Calculated properties

compound	space group	method	remark	result
TiTaGaC	P-3m1	r2SCAN meta-GGA	-	unit cell volume 111.2 Å³; number of formula units Z 2
SrCoTc2O6	R3	r2SCAN+U	-	unit cell volume (hexagonal axes, Z = 3) 348.3 Å³
V8Ni	I4/mmm	r2SCAN meta-GGA	-	unit cell volume 231.8 Å³; number of atoms in the cell 18; volume per atom 12.88 Å³
InGa5AsSb5	Cm	DFT (PBE)	-	unit cell volume 718.4 Å³; number of formula units Z 2; volume per atom 29.93 Å³
Fe3Al3Ge2	P-1	r2SCAN meta-GGA	-	unit cell volume 217.3 Å³; number of formula units Z 2
ReMnB4	P-6m2	r2SCAN meta-GGA	-	unit cell volume 50.82 Å³; number of formula units Z 1
CuCl	Fm-3m	CHGNet 0.3.0 (machine-learned potential)	-	unit cell volume 133.8 Å³; number of formula units Z 4
CoMn2O5	P21	r2SCAN+U	-	unit cell volume (64 atoms) 658.6 Å³; volume per atom 10.29 Å³
Mg3CdO4	Pmmm	vdW-DF3-opt1	-	unit cell volume (8 atoms) 83.70 Å³
Ga(CO3)F	P21/c	r2SCAN+rVV10	-	unit cell volume 233.8 Å³; number of atoms in the cell 24; volume per atom 9.740 Å³
FrMgI3	P63/mmc	SCAN	-	unit cell volume (10 atoms) 421.2 Å³
WPtMo2S8	P-6m2	HSE06+D3(BJ)	-	unit cell volume 204.4 Å³; number of atoms in the cell 12
Ag2CrReO6	R-3	r2SCAN+U	-	unit cell volume (hexagonal axes, Z = 3) 333.9 Å³
Ta6C2N	P312	MACE-MPA-0 (machine-learned potential)	-	unit cell volume 124.4 Å³; number of formula units Z 1
ThAgPb	P63mc	DFT (PBEsol)	-	unit cell volume (6 atoms) 151.1 Å³
Co2InGe2	C2/m	DFT (PBEsol)	-	unit cell volume (10 atoms) 149.0 Å³; volume per atom 14.90 Å³
face-centered cubic Hf	-	DFT (PBEsol)	doubtful	unit cell volume 85.92 Å³; number of atoms in the cell 4
Co3Ni	P-6m2	EAM (force field)	-	unit cell volume (4 atoms) 43.91 Å³; volume per atom 10.98 Å³
CaLaAlGeN4	I-4	HSE06 hybrid DFT	-	unit cell volume (16 atoms) 216.2 Å³
GdBiCuO4	I4mm	r2SCAN+U+rVV10	-	unit cell volume 186.8 Å³; number of atoms in the cell 14; volume per atom 13.34 Å³
Cs3Cu3P2	R-3m	r2SCAN+rVV10	-	unit cell volume (hexagonal axes) 669.8 Å³; number of atoms in the cell 24
β-PbF2	-	DFT-LDA	-	unit cell volume (12 atoms) 194.3 Å³; volume per atom 16.19 Å³
La2TiN3	Immm	r2SCAN meta-GGA	-	unit cell volume 191.4 Å³; number of atoms in the cell 12; volume per atom 15.95 Å³
CdO	P42/mnm	r2SCAN meta-GGA	-	unit cell volume 137.6 Å³; number of formula units Z 4
H2Si2O	Pmmn	r2SCAN+rVV10	-	unit cell volume (10 atoms) 153.5 Å³
BaSnS2	R-3m	DFT (PBEsol)	-	unit cell volume (hexagonal axes) 337.7 Å³; number of atoms in the cell 12
TaVO4	Cmmm	PET-OMat-S (machine-learned potential)	-	unit cell volume 138.4 Å³; number of atoms in the cell 12
BaAg2Te2O8	C2	r2SCAN meta-GGA	-	unit cell volume 416.5 Å³; number of formula units Z 2
FeCo2InN	P4/mmm	HSE06 hybrid DFT	doubtful	unit cell volume 57.61 Å³; number of atoms in the cell 5; volume per atom 11.52 Å³
WAl	P-6m2	rSCAN	-	unit cell volume 30.83 Å³; number of formula units Z 1
KTe2Se6	R-3m	DFT (PBEsol)	-	unit cell volume (hexagonal axes) 1798 Å³; number of formula units Z 6
Ba2Sc2O5	P4/mmm	DFT (PBEsol)	-	unit cell volume (Z = 1) 138.0 Å³